Formula  Symmetry  Functional  Result
Be₃Si₂  No. 147  DFT (r2SCAN)  unit cell volume 255.0 Å³; number of formula units Z 4
LuTe3  P-1  r2SCAN+D4  unit cell volume 812.6 Å³; number of atoms in the cell 24; volume per atom 33.86 Å³
hexagonal cadmium(II) selenide  -  DFT (PBEsol)  unit cell volume (4 atoms) 113.0 Å³
CuAcAs₂  No. 139  r2SCAN+rVV10  unit cell volume 354.1 Å³; number of formula units Z 4